Simulation summary

Formula	Space group	Case	Functional	Remark	Result
Ca2AuBi	P4/mmm	-	r²SCAN+rVV10	-	D(EF) with spin-orbit interaction 0.35 per eV per atom
HfZr2NiRh2Al3	Amm2	-	DFT-r2SCAN	-	Fermi-level density of states 0.49 per eV per atom
V5Ge	P42/mmc	-	r²SCAN+rVV10	the magnetic order is undecided	maximum magnetic moment on an individual atom 0.07 μ_B; magnetization 0.03 T; unsigned degree of spin polarisation at EF 1 %; magnetic energy difference ΔE = E_other − EFM (lowest-energy other order) 0.0 meV per magnetic atom
Y3AsSe2	Immm	(0 0 1) face	DFT-r2SCAN	-	workfunction 2.5 eV
Ni3Pt2	P-1	-	r²SCAN with spin–orbit coupling	-	spin part of the magnetisation 0.59 T
intermetallic Ce3Al	Pm-3m	-	DFT-r2SCAN	-	5d-projected electron count per Ce site in the occupied bands 2.4; centroid of the occupied Ce 5d PDOS (EF = 0) -1.29 eV; 4f-projected electron count per Ce site in the occupied bands 1.1; centroid of the occupied Ce 4f PDOS (EF = 0) -0.45 eV; 3p-projected electron count per Al site in the occupied bands 1.9; centroid of the occupied Al 3p PDOS (EF = 0) -1.31 eV
intermetallic TbCu2Al3	P6/mmm	-	HISS	-	mean atomic volume 17 Å3/atom
intermetallic Rh5Zn6	Immm	-	DFT-r2SCAN	-	NN Rh–Zn separation 2.53 Å
Cm B4C(010)/Ibam SiSe2(100) interface	-	-	r²SCAN+rVV10	-	shortest nearest-neighbour distance across the interface 1.97 Å
C8H12CdN10O2	Cc	-	DFT-HSE06	-	theoretical direct band gap 5.76 eV; theoretical electronic band gap Eg with SOC included 5.70 eV
Ca7GeN6	Pbcn	-	DFT-r2SCAN	-	K/μ 1.51; longitudinal elastic wave velocity (vl) 6.88 km s⁻¹; sound velocity vT (shear mode) 4.08 km s⁻¹; mean acoustic wave velocity 4.52 km s⁻¹; ΘD 538 K; κph,min 1.3 W/(m K)
Ca5(BO3)3F	Cm	N-for-O substitution (N_O), 4b (0.43, 0.23, 0.24)	DFT-HSE06	-	donor level (1+/0) above Ev 0.95 eV; donor level (1+/0) below Ec 5.09 eV; acceptor level (0/1-) above Ev 2.72 eV; acceptor level (0/1-) below Ec 3.32 eV